Within r2SCAN+U, the (1 0 0) surface of Ni<sub>3</sub>CuO<sub>4</sub> (space group Cmmm, #65) is found to have a surface energy of 0.90 J/m2.

Zn<sub>11</sub>AuHf (space group C2/m, #12) was studied in r²SCAN, where its bulk modulus equals 113 GPa.

Within r²SCAN, Zr<sub>2</sub>SiN<sub>4</sub> (space group Pmna, #53) is found to have a density of 5.13 g/cm³, an energy above competing phases of 124 meV/atom, a cohesive energy of 6.54 eV/atom and a states at Fermi level of 0.17 per eV per atom.

Within GGA-PBEsol, the (10-11) surface of GaMo<sub>2</sub>N (space group P6<sub>3</sub>/mmc, #194) is found to have a surface energy of 1.54 J/m2.

Within r²SCAN, Cu<sub>3</sub>Sr<sub>2</sub>Ge (space group Fmmm, #69) is found to have an interband ε2 (3 eV) of 6.0 and an interband ε2 (5 eV) of 3.8.

Within r²SCAN, tetragonal lanthanum iron arsenide oxide is found to have a rms displacement at 298 K (La, c) of 0.082 Å, a rms displacement at 298 K (La, perpendicular to c) of 0.072 Å, a rms displacement at 298 K (Fe, c) of 0.090 Å, a rms displacement at 298 K (Fe, perpendicular to c) of 0.090 Å, a rms displacement at 298 K (As, c) of 0.089 Å and a rms displacement at 298 K (As, perpendicular to c) of 0.085 Å.

Sn<sub>7</sub>S<sub>5</sub>Se<sub>2</sub> (space group R-3m, #166) was studied in GGA-PBEsol, where its lowest optical phonon at the zone centre (negative if imaginary) equals 24.56 cm⁻¹.

Within r2SCAN with spin–orbit coupling, hole-type charge carriers in Bi<sub>2</sub>DyO<sub>4</sub>I (space group P4/mmm, #123) is found to have a Seebeck coefficient at 900 K (doping 1e+18 per cm³) of 727 μV/K, a Seebeck coefficient at 900 K (doping 1e+19 per cm³) of 530 μV/K, a Seebeck coefficient at 900 K (doping 1e+20 per cm³) of 333 μV/K and a Seebeck coefficient at 900 K (doping 1e+21 per cm³) of 148 μV/K.

Ca<sub>5</sub>Ge<sub>2</sub>As<sub>2</sub> (space group Cmce, #64) was studied in r2SCAN+rVV10, where its quadrupole coupling size (As) equals 11.1 MHz and its highest NQR line (As) equals 5.81 MHz.

Within r2SCAN+rVV10, C<sub>4</sub>H<sub>4</sub>N<sub>6</sub>O<sub>2</sub> (space group P2<sub>1</sub>/c, #14) is found to have a nearest neighbours (H–N) of 1.02 Å, a nearest neighbours (C–O) of 1.24 Å, a nearest neighbours (N–N) of 1.31 Å and a nearest neighbours (C–N) of 1.32 Å.

Nb2WSi3Ge3 (space group C2) was studied in r2SCAN+SOC, where its volume equals 14.9 Å³/atom.

Te on the Sb site in Ba<sub>5</sub>Sb<sub>4</sub> (space group Cmce, #64) (Wyckoff position 8d at (0.2, 0, 0)) was studied in r2SCAN+rVV10 with HSE06 band edges, where its unpaired electrons (charge +1) equals 0.00, its unpaired electrons (charge 0) equals 1 and its unpaired electrons (charge -1) equals 0.00.